Calculated properties

| Compound | Symmetry | Method | Computed onset above band gap [eV] | Onset of direct absorption at 10 per μm [eV] | Direct absorption at 589 nm [per μm] | Efficiency of an ideal solar cell 0.5 μm thick by direct absorption [%] |
|---|---|---|---|---|---|---|
| CuS3I | P1 | r2SCAN+rVV10 shifted to the HSE06 gap | 0.31 | 2.90 | 0.00 | 8.3 |
| SnFeLi₄O₆ | C2, No. 5 | r2SCAN+U shifted to the HSE06 gap | 0.22 | 1.88 | 0.81 | 15.0 |